Simulation summary

Calculations on HgNiAsO₄ (P1̄) with r²SCAN+U yield a unit cell volume (14 atoms) of 201.3 Å³.

Calculations on VNbO₄ (Imm2) with SevenNet-0 (machine-learned potential) (remark: doubtful: it relaxed to a cell whose proportions differ from the given one's by over 8%) yield a unit cell volume of 227.1 Å³ and a number of formula units Z of 2.

With PET-MAD-S 1.6 (machine-learned potential), we obtain for Zn₂SSe (P3m1) a volume of the conventional unit cell of 84.67 Å³ and a number of formula units Z of 1.

With HSE06, we obtain for RbLiZnS₂ (I4̄m2) a volume of the conventional unit cell (Z = 2) of 219.6 Å³.

Calculations on K₃Cu₃Th₂S₇ (Cmcm) with SCAN yield a cell volume V of 1405 Å³ and a number of atoms in the cell of 60.

Calculations on monoclinic GeAs with rev-vdW-DF2 yield a volume of the unit cell (Z = 12) of 569.0 Å³ and a volume per atom of 23.71 Å³.

With r2SCAN, we obtain for CsTaTe3 (P63/mmc) a unit cell volume (10 atoms) of 373.7 Å³.

With PET-OMat-S (machine-learned potential), we obtain for ScAlN₂ (C2/m) a unit cell volume of 161.6 Å³ and a number of formula units Z of 4.

Calculations on Gd2O3 (Ia-3) with LAK yield a unit cell volume of 1296 Å³, a number of atoms in the cell of 80 and a volume per atom of 16.20 Å³.

With PBE+U, we obtain for CrSnNbO₆ (R3) a unit cell volume (hexagonal axes) of 1107 Å³ and a number of atoms in the cell of 81.

Calculations on Tc₃CN (P6₃mc) with r2SCAN yield a unit cell volume (Z = 2) of 106.3 Å³.

With r2SCAN, we obtain for MgCd₂Sb₂ (P4₂/nmc) a cell volume of 1215 Å³, a number of atoms in the cell of 40 and a volume per atom of 30.37 Å³.

With HSE06, we obtain for Ti₂Nb₂C₃ (R3̄m) a unit-cell volume (hexagonal axes, 21 atoms) of 248.5 Å³.

With PET-OMAD-S (machine-learned potential), we obtain for Sc₆AlN₇ (R3̄m) a unit-cell volume (hexagonal axes) of 450.3 Å³, a number of formula units Z of 3 and a volume per atom of 10.72 Å³.

With r2SCAN, we obtain for HfZr₂TiSi₆Se₂ (P4mm) a unit-cell volume of 209.5 Å³ and a number of atoms in the cell of 12.

Calculations on Cs₂CaMgAs₂ (Ibam) with r²SCAN+rVV10 yield a volume of the unit cell of 795.4 Å³ and a number of formula units Z of 4.